monoclinic Ga2O3, Ti_Ga–Zn_Ga by HSE06 (remark: shallow levels aren't counted) → highest stable charge state 2 e, most negative stable charge state -1 e
wurtzite GaN (P63mc), Fe_Ga–F_i by HSE06 (remark: Fe_Ga–F_i(+1) can rearrange into a lower defect; Fe_Ga–F_i can rearrange into a lower defect; shallow levels aren't counted) → highest stable charge state 1 e